With r2SCAN, we obtain for YFe4Al8 [I4/mmm] a net moment of 6.66 μB/formula unit. With r2SCAN, we obtain for Ga$_{9}$Ni$_{7}$ [P-3m1] a total spin moment per formula unit of 0.00 μB. Calculations on Zr2NH [P3m1] with r2SCAN yield a net magnetic moment of 0.00 μB/formula unit. With PBE, we obtain for NiNaTe$_{2}$ [C2/c] a magnetic moment per formula unit of 0.21 μB. Calculations on IrLi$_{7}$ [Fm-3m] with r2SCAN yield a total spin moment per formula unit of 0.00 μB. Calculations on ZnMgK$_{4}$O$_{4}$ [Pbam] with r2SCAN yield a magnetic moment of 0.00 μB per formula unit. With r2SCAN, we obtain for FeMn$_{2}$Hf$_{3}$ [P4/mmm] (remark: other calculations of this phase find no net moment) a net moment per formula unit of 1.43 μB. With TM, we obtain for Co$_{2}$Cu$_{9}$Sb [P-3m1] (remark: not the ground state) a magnetic moment of 3.55 μB per formula unit. With PBE, we obtain for Ba2AuBi4 [Amm2] a total magnetic moment of 0.00 μB per formula unit. Calculations on PdFeSrGe$_{2}$ [I-4m2] with PBEsol (remark: another spin order may be lower) yield a total magnetic moment of 1.99 μB/formula unit. Calculations on Ga$_{2}$MoTiGe$_{2}$ [P1] with r2SCAN yield a magnetic moment of 0.00 μB per formula unit. Calculations on tetragonal ZnNi with r2SCAN-L yield a total magnetic moment per formula unit of 0.00 μB. Calculations on Fe3PdB2 [Fmm2] with r2SCAN yield a total magnetic moment of 7.55 μB/formula unit. With rVV10, we obtain for ReTe$_{2}$ [P-3m1] (remark: another spin order may be lower) a magnetic moment per formula unit of 1.05 μB. Calculations on Al$_{3}$Ni$_{2}$Fe [P-3m1] with r2SCAN yield a net moment m per formula unit of 0.00 μB. With r2SCAN, we obtain for Hg4OS3 [P-43m] a total spin moment per formula unit of 0.00 μB. Calculations on HfYLaSe$_{5}$ [P2$_{1}$2$_{1}$2$_{1}$] with r2SCAN+rVV10 yield a total magnetic moment of 0.00 μB per formula unit. Calculations on Sc2MgO [P63/mmc] with r2SCAN yield a magnetic moment of 0.00 μB per formula unit. Calculations on TiTlLi$_{3}$Se$_{4}$ [R3m] with r2SCAN yield a net moment per formula unit of 0.00 μB. With r2SCAN+U, we obtain for PbMnS$_{2}$O$_{8}$ [P4$_{3}$2$_{1}$2] a magnetic moment per formula unit of 0.00 μB. Calculations on ReZnSr$_{2}$O$_{6}$ [I4/m] with WC yield a total magnetic moment of 1.00 μB per formula unit. Calculations on Cr$_{3}$LiO$_{2}$F$_{6}$ [P2$_{1}$/c] with r2SCAN (remark: another spin order may be lower) yield a total spin moment per formula unit of 3.0 μB. With WC, we obtain for Zr$_{2}$FeLiO$_{6}$ [R3] (remark: another spin order may be lower) a magnetic moment of 5.0 μB/formula unit. With r2SCAN+rVV10, we obtain for GaYCaGeO$_{6}$ [Pc] a net moment m per formula unit of 0.00 μB.